Al2PdZr (Cmcm) | r2SCAN meta-GGA | formation energy -0.77 eV/atom
PtScGe (Pnma) | r2SCAN meta-GGA | formation energy -1.16 eV/atom
β-lutetium disilicate | HSE06 hybrid DFT | formation energy -3.35 eV/atom
Fe3Nb (Pm-3m) | r2SCAN meta-GGA (remark: doubtful) | formation energy 0.20 eV/atom
Zr9C2N4 (P-3c1) | r2SCAN meta-GGA | formation energy -1.29 eV/atom
BiCa2SbO6 (P21/c) | r2SCAN meta-GGA | formation energy -2.25 eV/atom
UCoSrBaO6 (P42/n) | r²SCAN+U | formation energy -2.94 eV/atom
CuTe5 (Cmmm) | r2SCAN meta-GGA | formation energy 0.05 eV/atom